Calculated properties

HfPt5Al in P4/mmm was studied in r2SCAN meta-GGA, where its formation energy per atom equals -1.03 eV atom⁻¹.

151Eu Mössbauer spectroscopy of EuCu5In in R-3m was studied in r2SCAN meta-GGA, where its average isomer shift relative to EuF3 equals -6.5 mm/s.

Within r2SCAN meta-GGA, Ba5Ta2O10 in Cmc21 is found to have an electron DOS effective mass of 0.89 m_e, an electron effective density of states (Nc) at room temperature of 2.1e+19 per cm³, a CB1–CB2 separation of 0.08 eV, a hole mass of 24 m_e, a hole DOS effective mass of 18 m_e and an effective DOS Nv (T = 300 K) of 1.9e+21 per cm³.

Within r2SCAN meta-GGA, Cd3STe2 in P3m1 is found to have a lattice parameter a of 4.475 Å and a cell parameter along the c axis of 21.99 Å.

Within r2SCAN meta-GGA, the (100) surface of Y2Al in Pnma (ending in half a plane of Y over Y and Al) is found to have a work function of 2.94 eV.

Within optB88-vdW, Ca2Ni3As in R-3m (+3.6% shear strain between [0001] and [11-20]) is found to have a theoretical band gap of 0.00 eV.

Within r2SCAN meta-GGA, PaBC in Cmcm is found to have a net magnetic moment μ of 0.00 μB per atom.

Within r2SCAN meta-GGA, Y3Cu6Ga5 in Immm is found to have a reflectivity (450 nm) of 49 %, a reflectivity (550 nm) of 52 %, a reflectivity (633 nm) of 56 % and a reflectivity (650 nm) of 58 %.

Within r2SCAN meta-GGA, MgZn4O5 in P3m1 (remark: signs depend on the cell's orientation) is found to have a SHG coefficient d33 of 13.0 pm/V, a SHG coefficient d31 of -4.87 pm/V and a SHG coefficient d22 of 0.74 pm/V.

Within r2SCAN with HSE06 band edges, the point defect Zn_{Li} in β-lithium orthophosphate (site 4b at 0.25 0.33 0.5, in the growth that favours it most) (remark: further charges may be stable) is found to have an E_f(q = +1, EF = E_VBM) of -3.44 eV, an E_f(q = 0, EF = E_VBM) of 2.75 eV and an E_f(q = -1, EF = E_VBM) of 8.80 eV.

Within r2SCAN meta-GGA, Ba3InGa2O8 in C2/m is found to have an abs(CQ) for Ga of 11.2 MHz and a max. NQR freq. (Ga) of 5.67 MHz.

Within r2SCAN meta-GGA, a (001)-oriented Ta12Mn12C5 surface in Imm2 is found to have a γ_surf of 2.67 J m-2.

The iron 2p core state in Ca2FeN2 in C2/m (reference: LaFePO, in space group 129) was studied in r2SCAN meta-GGA, where its ΔBE (initial-state contribution) equals 0.61 eV.

Within vdW-DF, TlZnI3 in C2/m is found to have a theoretical minimum direct band gap of 3.043 eV.

Y3GaO6 in Cmc21 was studied in r2SCAN meta-GGA (remark: signs depend on the cell's orientation), where its ionic contribution to the Pockels coefficient r33 equals 1.34 pm/V, its ionic contribution to the Pockels coefficient r23 equals -0.88 pm/V, its ionic contribution to the Pockels coefficient r51 equals -0.63 pm/V, its ionic contribution to the Pockels coefficient r13 equals -0.53 pm/V and its ionic contribution to the Pockels coefficient r42 equals -0.42 pm/V.

Within SevenNet-0 (machine-learned potential), NaCuAl2O4 in R-3m (2 + 2 superlattice) is found to have a cell volume per atom of 9.6 Å3/atom.

Within r2SCAN+rVV10, K4HgAs2 in R-3m is found to have a band gap pressure coefficient of 120 meV/GPa, a theoretical slope of Eg versus the natural logarithm of volume of -2.09 eV, a theoretical rate of change of the minimum vertical gap with the natural logarithm of volume of -2.28 eV and a hydrostatic bulk modulus of 17.5 GPa.

Within r2SCAN meta-GGA, KIn2TaCl8 in P-1 is found to have an Eg (r2SCAN, no SOC) of 0.93 eV.

a (101)-oriented PrNi2P2 surface in I4/mmm (top layer P, then Ni) was studied in r2SCAN meta-GGA, where its work function equals 4.73 eV.

Within DFT-LDA, KNa2SbO4 in I-42m is found to have a cell volume per atom of 15.3 Å3/atom.

Within r2SCAN meta-GGA, Be substituting for Ga at the Au(001)/GaAs(001) interface (0.78×10¹⁴ per cm²) (remark: a nearly equal site gives another shift; an idealized interface; this method failed its lab check on Si and Ge) is found to have an n-SBH shift relative to the undoped interface of 0.14 eV.

Within AFQMC on cohesion (with the RPA's size correction), ZnZrN2 in P63mc is found to have an E_coh (AFQMC) of 5.43 eV atom⁻¹ and a correlation share of E_coh of 44 %.

SrLaAuSi3 in Fmmm was studied in r2SCAN meta-GGA, where its cell volume per atom equals 23.0 Å3/atom.

La4MgTi3O12 in P-1 was studied in r2SCAN+U, where its convex hull distance ΔE_hull equals 2 meV atom⁻¹ and its D_calc equals 6.11 g/cm^3.

a (112)-oriented MnAl3 surface in I4/mmm (top layer MnAl3, then MnAl3) was studied in r2SCAN meta-GGA, where its local magnetic moment of the topmost Mn atoms equals 3.32 μ_B.

Within r2SCAN meta-GGA, SrZnGaGe2 in I-4m2 is found to have a real part of the relative permittivity at 633 nm of 6.6 and an ε″(633 nm) of 30.

Within r2SCAN+rVV10, the SiO2 (101) (P41212)/HfO2 (111) (Fm-3m) interface, coincidence cell 2 is found to have an interface separation energy of 2.36 J m-2, a shortest nearest-neighbor distance across the interface of 1.60 Å and an interfacial dipole energy of 0.552 eV.

Co3Ni in Pm-3m (at 6 GPa) was studied in r2SCAN meta-GGA, where its frequency of the lowest Γ-point optical mode (negative values denote imaginary frequencies) equals 194.9 1/cm.

CuMgO2 in P21/m was studied in r2SCAN meta-GGA, where its elastic tensor component C11 equals 247 GPa, its elastic tensor component C12 equals 82.8 GPa, its elastic tensor component C13 equals 88.9 GPa, its elastic tensor component C22 equals 411 GPa, its elastic tensor component C23 equals 94.7 GPa and its elastic tensor component C33 equals 215 GPa.

Within r2SCAN with HSE06 band edges, the point defect Co_{Nb} in ferroelectric lithium metaniobate (remark: further charges may be stable) is found to have a (0/+1) charge transition level above the VBM of 1.61 eV and a (0/+1) charge transition level below the CBM of 3.42 eV.

MgSnPAs in I212121 was studied in DFT (PBEsol), where its incompressibility equals 55 GPa.

Bi7Al16TaSe32 in I4 was studied in HSEsol, where its cell volume per atom equals 27.2 Å3/atom.